Computed values

r²SCAN+rVV10 predicts that BaLaPd2Sb2 (P-3m1, No. 164) has a shear modulus of 29.0 GPa, a Young's modulus of 76.6 GPa, a Poisson ratio of 0.32, a density of 7.38 g/cm³, a hydrostatic bulk modulus of 67.6 GPa and a universal anisotropy index of 0.40.